Calculated properties

## BiZnInS4 (Imma)
r²SCAN results
root mean square displacement (RMSD) of In along the crystallographic a axis at 298 K: 0.126 angstrom
u_rms(In) along b at 298 K: 0.101 angstrom
In c-axis RMS displacement at 298 K: 0.111 angstrom
root mean square displacement (RMSD) of S along the crystallographic a axis at 298 K: 0.104 angstrom
u_rms(S) along b at 298 K: 0.098 angstrom
S c-axis RMS displacement at 298 K: 0.100 angstrom

## K2PbGeCl6 (R3)
HSE results
computed smallest direct band-gap energy Eg,dir: 3.71 eV
bandgap calculated with spin–orbit coupling (SOC): 3.02 eV
computed minimum vertical band gap in the presence of SOC: 3.03 eV

## La5ThAlGe5 (P21/m)
GGA-PBEsol results
theoretical density: 7.00 g cm⁻³
E_hull (compound itself excluded from the hull): 43 meV per atom
electronic DOS g(EF): 0.86 per eV per atom

## Ba2Mg12Si7 (P-3)
r²SCAN results
first-neighbor distance r(Mg–Si): 2.66 angstrom
first-neighbor distance r(Ba–Si): 3.46 angstrom

## CaCuRhF6 (P42nm)
r²SCAN results
Fröhlich coupling constant α for electrons: 1.60
Eb (electron polaron): 66 meV
electron polaron mass: 3.2 mₑ
valence-band Fröhlich constant: 4.20
effective LO phonon energy ħω_LO: 40 meV

## LaAgSi (I41md)
HSE results
lowest zone-center optical phonon frequency (negative if imaginary): 63.19 1/cm

## RhC6N6H3 (P-31m), +2.4% (0001) biaxial strain, out-of-plane dimension fixed
HSE06+BSE results
lowest optically allowed excitonic transition energy: 5.941 eV
refractive index n at 589 nm with electron-hole interaction: 1.750

## Ba2LaTaO6 (P21/c), Ba monovacancy, defect formation energy minimized over growth conditions
r2SCAN with HSE06 band edges results
remark: further charges may be stable
defect formation enthalpy with the Fermi energy at midgap: 0.33 eV